Calculated properties

A (01-18)-oriented surface of Hf3TaC4 in R-3m, no. 166 (Hf3TaC4-terminated, with Hf3TaC4 beneath) was studied in r²SCAN, where its mean in-plane tensile surface stress equals 3.2 N/m.
NaGeO(PO4) in C2/c was studied in r²SCAN, where its volume per atom equals 10.3 Å^3/atom.
K3InBr6 in P21/c, no. 14 was studied in r²SCAN+rVV10, where its Vzz at the In nucleus equals 1.73 ×10²¹ V/m², its In-site field-gradient asymmetry parameter equals 0.21, its magnitude of e²qQ/h at the In site equals 32.4 MHz and its max. NQR freq. (In) equals 5.38 MHz.
CdCuZn2Se4 in I-42m, no. 121 was studied in GGA-PBEsol, where its enthalpy of formation equals -0.46 eV per atom.
Within r²SCAN+rVV10, Y4BiSb2As in P2/m, no. 10 is found to have an enthalpy of formation of -1.41 eV per atom.
Within r²SCAN, HfRuGe in P-62m (remark: has imaginary modes) is found to have a min. phonon freq. (imag. as negative) of -83 cm⁻¹ and a max. phonon frequency of 300 cm⁻¹.
Electrons in SnSe3 in P21/m, no. 11 was studied in HSE06 + spin-orbit coupling, where its Seebeck coefficient S at T = 600 K and doping concentration 1e+18 cm⁻³ equals 20 μV K⁻¹, its Seebeck coefficient S at T = 600 K and doping concentration 1e+19 cm⁻³ equals 19 μV K⁻¹, its Seebeck coefficient S at T = 600 K and doping concentration 1e+20 cm⁻³ equals 13 μV K⁻¹ and its Seebeck coefficient S at T = 600 K and doping concentration 1e+21 cm⁻³ equals -53 μV K⁻¹.
Within r²SCAN+rVV10, YHgTc2O8 in P-3m1, no. 164 is found to have a net magnetization of 0.08 μ_B/atom.